{"compound": "monoclinic Ag2Se3Si", "space_group": "C2/m", "method": "r2SCAN+rVV10", "unit cell volume [Å³]": 578.2, "number of formula units Z": 4}